Computed values

IrNi3Pt4 (I4/mmm)
functional: r2SCAN
elastic tensor component C11: 356 GPa
elastic tensor component C12: 205 GPa
elastic tensor component C13: 195 GPa
elastic tensor component C33: 347 GPa
elastic tensor component C44: 137 GPa
elastic tensor component C66: 133 GPa